Calculated properties

We ran r²SCAN on tetragonal Fe$_4$Mo (space group I4/m) (remark: doubtful) and found that its total spin moment is 8.86 μB per formula unit.
We ran r²SCAN on triclinic As$_2$Cr$_4$O$_{11}$ (space group P$\bar{1}$) and found that its total spin moment is 0.00 μB per formula unit.
We ran r²SCAN on hexagonal AuMg$_2$P$_3$Sr$_2$ (space group P6$_3$/mmc) and found that its total spin moment is 0.00 μB per formula unit.
We ran r²SCAN on ScOsP (space group Ima2) and found that its total spin moment is 0.00 μB per formula unit.